| compound | symmetry | system | theory | HSE06 defect formation energy of interstitial hydrogen in the +1 charge state (Fermi level at the VBM, H2 gas reservoir) [eV] |
|---|---|---|---|---|
| AgCuHgGeTe4 | I-4 | interstitial H atom (H_i) | the study of a defect in HSE06 (with r2SCAN's lattice and size correction) | 1.24 |